DFT results

According to r2SCAN, monoclinic Ti4FeS8 [C2/m, monoclinic] has a partial DOS of Fe 3d states at EF per eV and Fe atom of 1.39, a partial DOS of Ti 3d states at EF per eV and Ti atom of 0.86 and a partial DOS of S 3p states at EF per eV and S atom of 0.082. According to r2SCAN+rVV10, rhombohedral Ce3NaK4S8 [R-3m, rhombohedral] has a partial DOS of Ce 5d states at EF per eV and Ce atom of 0.007, a partial DOS of Ce 4f states at EF per eV and Ce atom of 4.86 and a partial DOS of S 3p states at EF per eV and S atom of 0.004.